{"compound": "SrGe3S4", "space_group": "Pm", "method": "an optimally tuned hybrid (PBE-based)", "tuned SR EXX fraction [%]": 23.8, "WF spread Ω for the orbital used to tune the hybrid [Å²]": 2.30}